{"formula": "LaRuGe2", "sg": "P2_1/m, monoclinic", "xc": "DFT-r2SCAN", "elastic shear modulus [GPa]": 51.6, "Young's modulus of elasticity [GPa]": 134, "Poisson's ratio ν": 0.30, "mass density [g/cm³]": 7.74, "bulk modulus under hydrostatic loading [GPa]": 109, "A^U": 0.37}
{"formula": "EuRhIrSi2", "sg": "I-4m2, tetragonal", "xc": "DFT-r2SCAN", "Ir–Si nearest-neighbor distance [Å]": 2.39, "Rh–Si nearest-neighbor distance [Å]": 2.39, "Eu–Si nearest-neighbor distance [Å]": 3.18}
{"formula": "Rb3La2InO6", "sg": "C2/m", "xc": "r2SCAN with spin–orbit coupling", "hole-band spin splitting [meV]": 0.00, "valence-band spin-splitting coefficient α [eV Å]": 0.00, "conduction-electron spin splitting [meV]": 0.00, "linear spin-splitting coefficient of the conduction band [eV Å]": 0.00}
{"formula": "CaInF6", "sg": "Fm-3m, cubic", "xc": "DFT (LDA)", "remark": "without LO-TO splitting", "top zone-centre optical mode [cm^-1]": 553}
{"formula": "Co5Pt4", "sg": "I4/mmm", "xc": "DFT-r2SCAN", "remark": "metallic, and in good metals electrons carry most of the heat", "Wiedemann–Franz estimate of the electron thermal conductivity in PBEsol at 300 K [W m-1 K-1]": 120, "bulk-to-shear modulus ratio": 2.55, "longitudinal acoustic velocity [km s⁻¹]": 4.77, "transverse acoustic velocity [km s⁻¹]": 2.42, "average sound speed v_avg [km s⁻¹]": 2.71, "Debye characteristic temperature [K]": 343, "minimum phonon thermal conductivity [W m-1 K-1]": 0.97}
{"formula": "Sr6Cu(CN2)2N3", "sg": "P2_1/c, monoclinic", "xc": "r2SCAN with spin–orbit coupling", "remark": "The undoped crystal's own electrons and holes change the coefficient by 10 μV/K or more up to 10¹⁸ per cm³ at 900 K, and the second set's often at heavier doping and lower temperature too. Those values hang on the gap, and on giving electrons and holes the same relaxation time. r2SCAN usually makes a gap too narrow. HSE06 gives these bands a gap of 2.31 eV; The holes are so heavy that they may hop rather than move in bands, which the calculation assumes", "intrinsic Seebeck coefficient at 900 K [μV K⁻¹]": -790}
{"formula": "NbPTe3Se", "sg": "P4/nmm", "xc": "r2SCAN+rVV10", "volume per atom [Å³/atom]": 25.4}
{"formula": "SbNiO3", "sg": "Pnma, orthorhombic", "xc": "DFT-PBEsol", "remark": "not the ground state", "electronic density of states near the Fermi level (within about 0.4 eV) [states/eV per atom]": 0.453, "near-EF spin polarization [%]": -4.54, "largest on-site spin moment [μB]": 0.721}
{"formula": "L10 TaIr", "xc": "optB88-vdW", "c13 [GPa]": 203.8, "c33 [GPa]": 469.8, "c44 [GPa]": 133.3, "Poisson's ratio (Hill)": 0.327, "longitudinal wave velocity of the polycrystalline aggregate [km s⁻¹]": 4.694, "polycrystalline transverse sound velocity [km s⁻¹]": 2.378}
{"formula": "BeZnPo2", "sg": "I-42d, tetragonal", "case": "interstitial hydrogen", "xc": "the study of a defect (r2SCAN, against HSE06's band edges)", "energy of formation of the defect with the Fermi energy at the gap centre, in the growth limit that favours it [eV]": 1.86}
{"formula": "La2Sc2Si2O", "sg": "I4/mmm, tetragonal", "xc": "DFT-r2SCAN", "bulk modulus B [GPa]": 82}
{"formula": "Gd2TaO5", "sg": "C2/m", "xc": "DFT-r2SCAN", "mass density [g/cm³]": 8.50, "energy relative to competing phases [meV/atom]": 60, "cohesive energy per atom [eV per atom]": 7.24}
{"formula": "Cs3Zr2P5S18", "sg": "Cc, monoclinic", "xc": "r2SCAN+rVV10", "energy above the convex hull [meV/atom]": 0.0, "cohesive energy per atom [eV per atom]": 4.07, "mass density [g/cm³]": 2.77}
{"formula": "AcNiOsO6", "sg": "P312, trigonal", "xc": "r2SCAN+U shifted to the HSE06 gap", "theoretical absorption edge offset above Eg [eV]": 0.13, "direct-transition absorption onset at α = 10 × 10⁴ cm⁻¹ [eV]": 1.51, "589 nm absorption coefficient due to k-conserving transitions [per μm]": 4.7, "ideal PCE at 0.5 μm absorber thickness (direct transitions only) [%]": 28.8}
{"formula": "LiAcNH", "sg": "P4/nmm, tetragonal", "xc": "DFT-r2SCAN", "energy above the convex hull [meV/atom]": 0.0, "cohesive energy per atom [eV per atom]": 3.97, "mass density [g/cm³]": 7.17, "formation energy per atom including spin-orbit coupling [eV per atom]": -0.916}
{"formula": "LiAcTh2N4", "sg": "Cmcm, orthorhombic", "xc": "DFT-r2SCAN", "mean Bader atomic volume of lithium [Å³]": 2.9, "mean Bader atomic volume of actinium [Å³]": 23.7, "mean Bader atomic volume of thorium [Å³]": 18.9, "mean Bader atomic volume of nitrogen [Å³]": 16.9}
{"formula": "Ba4SrMg5", "sg": "P4/mmm, tetragonal", "xc": "DFT-r2SCAN", "mean Bader atomic volume of barium [Å³]": 36.6, "mean Bader atomic volume of strontium [Å³]": 26.1, "mean Bader atomic volume of magnesium [Å³]": 47.4}
{"formula": "Ni2ScSbO6", "sg": "R3, rhombohedral", "case": "at a temperature of 600 K", "xc": "r2SCAN+U", "100 × F_cubic/F_harmonic at classical thermal displacements": 20, "Γ_4ph as a percentage of Γ_total for heat-carrying phonons": 6, "percentage of lattice thermal conductivity from wave-like tunnelling": 7}
{"formula": "Sr4GeSeBr2", "sg": "P2/m", "xc": "DFT-r2SCAN", "remark": "doubtful: the gap is so narrow that the bands may be inverted", "electron band mass [m_e]": 0.24}
{"formula": "Mg2GaPN4", "sg": "Pmn2_1, orthorhombic", "xc": "Boltzmann equation in r2SCAN", "coherence fraction κC/(κP + κC) at 300 K from r2SCAN BTE calculations [%]": 0.49, "lattice thermal conductivity anisotropy ratio κ_max/κ_min at 300 K (BTE, r2SCAN)": 1.52, "smallest eigenvalue of the κL tensor at 300 K (r2SCAN-BTE) [W m-1 K-1]": 33.10, "mean phonon Γ/ω (r2SCAN, 300 K) [%]": 0.6, "average lattice thermal conductivity at 300 K (r2SCAN) [W m-1 K-1]": 43.46}
{"formula": "2H-tungsten disulfide", "case": "bismuth on the sulfur site", "xc": "DFT-HSE06", "emission bandwidth at 300 K for electron capture by a center of charge 0 [eV]": 0.17}
{"formula": "Nb6InBi", "sg": "Pm-3, cubic", "xc": "DFT-r2SCAN", "magnetic moment per atom [μB/atom]": 0.08}
{"formula": "CuMgP2O7", "sg": "P2_1/c, monoclinic", "xc": "r2SCAN+U", "magnetic moment per atom [μB/atom]": 0.00}
{"formula": "Cs2TeO2F4", "sg": "I4/mmm, tetragonal", "xc": "SevenNet-l3i5 (machine-learned potential)", "ΔHf [eV per atom]": -2.12}
{"formula": "Li4CuV5O15Cl", "sg": "P4", "xc": "r2SCAN+U", "m(Cu) [μB]": 0.71}
{"formula": "La3Ir3O11", "sg": "Pn-3, cubic", "case": "dilute Bi solute", "xc": "DFT-r2SCAN", "remark": "it replaces La", "solution energy referenced to the solute chemical potential at saturation [eV]": -0.25, "relaxation volume ΔV_rel [Å³ per solute atom]": -0.9}
{"formula": "Hf4Ge2CN", "sg": "P-3m1, trigonal", "xc": "DFT-r2SCAN", "remark": "metallic, and in good metals electrons carry most of the heat", "bulk-to-shear modulus ratio": 1.75, "longitudinal acoustic velocity [km s⁻¹]": 5.06, "transverse acoustic velocity [km s⁻¹]": 2.88, "average sound speed v_avg [km s⁻¹]": 3.20, "Debye characteristic temperature [K]": 382, "minimum phonon thermal conductivity [W m-1 K-1]": 0.97}
{"formula": "Bi4As3S", "sg": "Pm, monoclinic", "xc": "r2SCAN+rVV10", "volume-normalized absorption cross section of a small nanosphere in water (400–700 nm) [μm²/μm³]": 6.6, "volume-normalized absorption cross section of a small nanosphere in water (700–1350 nm) [μm²/μm³]": 2.3}
{"formula": "CsVS2", "sg": "C2/c, monoclinic", "xc": "r2SCAN+rVV10", "V–S nearest-neighbor distance [Å]": 2.23, "Cs–S nearest-neighbor distance [Å]": 3.57}
{"formula": "Li6NBr3", "sg": "Fm-3m, cubic", "xc": "DFT-r2SCAN", "ΔHf [eV per atom]": -1.18}
{"formula": "La3Zn2Sb3O14", "sg": "R-3m", "xc": "DFT-r2SCAN", "me* in the ab plane [m_e]": 0.38, "electron m* (∥ c) [m_e]": 0.42}
{"formula": "TiFe2Al5", "sg": "I4/mmm", "case": "Cd substituting for Al (13-fold site), 1 in 20", "xc": "DFT-r2SCAN", "energy of substitution [eV]": 1.06}